DFT results

With r²SCAN, we obtain for dimanganese arsenide (Mn₂As) [P4/nmm] (remark: other calculations of this phase find no net moment) a net magnetic moment of 7.48 μB/formula unit.

Calculations on Cr5Te6 [P-31m] with r²SCAN yield a net magnetic moment of 18.00 μB/formula unit.

With r²SCAN+rVV10, we obtain for BiNiSe [F-43m] a net magnetic moment of 0.00 μB/formula unit.

Calculations on KPN2 [I-42d] with r²SCAN yield a net magnetic moment of 0.00 μB/formula unit.